Calculated properties

MgZn₃Se₄ (P-43m) by r2SCAN → highest polar longitudinal optical phonon frequency 319 cm^-1
tantalum oxide phosphate (TaO(PO₄)) (P4/n) by r2SCAN → highest polar longitudinal optical phonon frequency 1238 cm^-1
strontium thioindate (SrIn₂S₄) (Cccm) by r2SCAN and r2SCAN+rVV10 → highest polar longitudinal optical phonon frequency 353 cm^-1
Ag₃SbSe₂S₂ (C2) by r2SCAN and r2SCAN+rVV10 → highest polar longitudinal optical phonon frequency 354 cm^-1